First-principles data

r2SCAN+rVV10 gives C8H8INO (space group P21/c) a unit cell volume (76 atoms) of 842.8 Å³.

DFT-LDA predicts that matlockite-type bismuthyl bromide has a unit-cell volume of 118.6 Å³ and a number of formula units Z of 2.

GGA-PBEsol gives Hf$_3$AlC (space group Cmcm) a volume of the conventional unit cell of 339.5 Å³ and a number of formula units Z of 4.

GGA-PBEsol gives In$_2$CO (space group R$\bar{3}$m) a volume of the unit cell (hexagonal axes, 12 atoms) of 161.2 Å³.

optB88-vdW predicts that hcp platinum has a cell volume of 31.74 Å³ and a number of atoms in the cell of 2.

HSE predicts that HgBeS$_2$ (space group Cm) has a unit cell volume of 307.7 Å³, a number of atoms in the cell of 16 and a volume per atom of 19.23 Å³.

GGA-PBEsol predicts that YAlAs2 (space group P3m1) has a unit-cell volume (4 atoms) of 111.1 Å³.

PET-OMAD-S (machine-learned potential) gives Zn$_2$TeSe (space group P$\bar{4}$m2) a unit cell volume of 100.5 Å³ and a number of formula units Z of 1.

GGA-PBEsol gives Pt$_5$PdSi$_3$ (space group Amm2) a cell volume V of 256.5 Å³ and a number of formula units Z of 2.

PET-OMat-S (machine-learned potential) gives Ca$_2$Hf$_2$S$_3$O$_3$ (space group Fmm2) a volume of the unit cell of 715.4 Å³ and a number of atoms in the cell of 40.

r²SCAN gives Ba$_2$GaAlH$_9$F (space group R3) a cell volume V (hexagonal axes, 42 atoms) of 538.0 Å³ and a volume per atom of 12.81 Å³.

SevenNet-l3i5 (machine-learned potential) gives GaIn3N4 (space group Imm2) a volume of the conventional unit cell of 231.3 Å³ and a number of formula units Z of 2.

GGA-PBEsol gives Ca$_2$H$_2$S$_3$ (space group R$\bar{3}$m) a unit cell volume (hexagonal axes, 21 atoms) of 407.0 Å³.

r²SCAN gives strontium digallide (space group P6/mmm) a conventional cell volume of 77.01 Å³ and a number of formula units Z of 1.

MACE-MPA-0 (machine-learned potential) predicts that In$_2$AlAs$_2$Sb (space group P3m1) has a cell volume V (6 atoms) of 177.5 Å³ and a volume per atom of 29.59 Å³.

r²SCAN predicts that Sn2Te3 (space group Pnma) has a unit-cell volume of 685.0 Å³ and a number of formula units Z of 4.